derived from HSE06, and from the study of self-trapping (r2SCAN+rVV10, with the carrier's self-interaction removed), with any spin-orbit correction predicts that Rb₁₅Ga(BF₄)Br₁₂Cl₃ (R3m) has a theoretical band gap (including any spin-orbit correction) minus the self-trapped hole level depth of 1.82 eV.
derived from HSE06, and from the study of self-trapping (r2SCAN, with the carrier's self-interaction removed), with any spin-orbit correction predicts that barium tetragermanate (BaGe₄O₉) (Pca2₁) has a theoretical band gap (including any spin-orbit correction) minus the self-trapped hole level depth of 2.62 eV.
derived from HSE06, and from the study of self-trapping (r2SCAN, with the carrier's self-interaction removed), with any spin-orbit correction gives Ba8Hf8O23(O2) (Pmmm) a theoretical band gap (including any spin-orbit correction) minus the self-trapped hole level depth of 3.40 eV.
derived from HSE06+D3, and from the study of self-trapping (r2SCAN, with the carrier's self-interaction removed), with any spin-orbit correction gives Tm3Ga5O12 (Ia-3d) (remark: 4f levels left out) a theoretical band gap (including any spin-orbit correction) minus the self-trapped hole level depth of 3.35 eV.